{"compound": "triclinic Hf₁₀C₉", "space_group": "P1̄", "method": "r2SCAN", "unit-cell volume [Å³]": 250.0, "number of atoms in the cell": 19}
{"compound": "trigonal CoNiSn₃", "space_group": "P3m1", "method": "r2SCAN", "unit-cell volume [Å³]": 89.90, "number of formula units Z": 1}
{"compound": "SiSn", "space_group": "R-3m", "method": "PBE", "unit-cell volume (hexagonal axes) [Å³]": 333.9, "number of atoms in the cell": 12}
{"compound": "monoclinic ordered ZnSiAs₁.₅P₀.₅", "space_group": "C2", "method": "N12", "unit-cell volume (16 atoms) [Å³]": 325.6}
{"compound": "tetragonal triuranium silicide", "method": "PET-MAD-S 1.6 (machine-learned potential)", "unit-cell volume (Z = 4) [Å³]": 298.4}
{"compound": "Ir2F9", "space_group": "P1", "method": "r2SCAN", "unit-cell volume (Z = 1) [Å³]": 151.1, "volume per atom [Å³]": 13.74}
{"compound": "In2Ga4SeS5", "space_group": "Cm", "method": "r²SCAN+D3(BJ)", "unit-cell volume (Z = 2) [Å³]": 567.7, "volume per atom [Å³]": 23.66}
{"compound": "rhombohedral LaWAs₃", "space_group": "R3̄c", "method": "PET-MAD-S 1.6 (machine-learned potential)", "unit-cell volume (hexagonal axes) [Å³]": 682.8, "number of atoms in the cell": 30}
{"compound": "silicon", "method": "PW91", "unit-cell volume [Å³]": 163.8, "number of atoms in the cell": 8, "volume per atom [Å³]": 20.47}
{"compound": "BaCd2P2", "space_group": "C2/m", "method": "PBEsol+D3", "unit-cell volume (Z = 2) [Å³]": 241.8, "volume per atom [Å³]": 24.18}
{"compound": "BaSb2Ga2O7", "space_group": "R32", "method": "HSE06", "unit-cell volume (hexagonal axes) [Å³]": 656.5, "number of atoms in the cell": 36}
{"compound": "tetragonal NiZnAl", "space_group": "P4₂/mmc", "method": "AM05", "unit-cell volume [Å³]": 87.43, "number of formula units Z": 2}
{"compound": "BaAl2B2O7", "space_group": "R32", "method": "PBE", "unit-cell volume (hexagonal axes) [Å³]": 547.1, "number of formula units Z": 3}
{"compound": "BiIF2", "space_group": "P3m1", "method": "r²SCAN+rVV10", "unit-cell volume (Z = 1) [Å³]": 92.32}
{"compound": "tetragonal ScSnTe", "space_group": "P4/nmm", "method": "SevenNet-0 (machine-learned potential)", "unit-cell volume (6 atoms) [Å³]": 151.9}
{"compound": "orthorhombic Gd₂Ni₂In", "space_group": "Cmmm", "method": "r2SCAN", "unit-cell volume [Å³]": 207.2, "number of atoms in the cell": 10}
{"compound": "AuIn3As2Te2", "space_group": "P-4m2", "method": "PET-OMat-S (machine-learned potential)", "unit-cell volume [Å³]": 256.3, "number of atoms in the cell": 8, "volume per atom [Å³]": 32.03}
{"compound": "monoclinic La₂Ti₂SiO₉", "space_group": "C2/m", "method": "r²SCAN+D3(BJ)-ATM", "unit-cell volume [Å³]": 693.7, "number of atoms in the cell": 56}
{"compound": "monoclinic C₁₉H₁₈FNO", "space_group": "P2₁", "method": "r²SCAN+rVV10", "unit-cell volume (80 atoms) [Å³]": 725.6}
{"compound": "orthorhombic MgGeAsP", "space_group": "I2₁2₁2₁", "method": "PET-OMAD-S (machine-learned potential)", "unit-cell volume (Z = 4) [Å³]": 371.3}
{"compound": "CaAl2Ga2", "space_group": "P-3m1", "method": "PET-OMAD-S (machine-learned potential)", "unit-cell volume (Z = 1) [Å³]": 108.8}
{"compound": "orthorhombic TiMoAs₂", "space_group": "Pmc2₁", "method": "SOGGA", "unit-cell volume [Å³]": 128.0, "number of atoms in the cell": 8}
{"compound": "ZrV", "space_group": "Fd-3m", "method": "r2SCAN", "unit-cell volume [Å³]": 1742, "number of formula units Z": 48, "volume per atom [Å³]": 18.15}
{"compound": "trigonal MgAl₂Ge₂", "space_group": "P3̄m1", "method": "PBEsol", "unit-cell volume [Å³]": 97.47, "number of formula units Z": 1}